compound & symmetry & case & method & result \\
\hline
Nb3SeS3 & P21/m & - & r²SCAN+rVV10 & surface energy of the lowest termination of the easiest face 0.58 J/m²; work function of the lowest termination of the easiest face 4.95 eV \\
Cr2Mn7Si2B9 & Cmcm & element: Si & DFT-r2SCAN & surface energy of the lowest termination of the easiest face 1.61 J/m²; work function of the lowest termination of the easiest face 5.02 eV; share of Si in the easiest face as seen from above 86 % \\
BaYGaTaN3 & Cmcm & - & DFT-r2SCAN & surface energy of the lowest termination of the easiest face 0.44 J/m²; work function of the lowest termination of the easiest face 1.27 eV \\
RbK2Sc9Te12 & C2/m & - & r²SCAN+rVV10 & surface energy of the lowest termination of the easiest face 0.41 J/m² \\